Simulation summary

Pt6Al5In3Si (space group R3, no. 146) | MACE-MPA-0 (machine-learned potential) | volume of the unit cell (hexagonal axes) 785.1 Å³ | number of formula units Z 3
Ba2Sr2Pd2Au (space group R3m) | PET-OMAD-S (machine-learned potential) | unit cell volume (hexagonal axes) 649.1 Å³ | number of formula units Z 3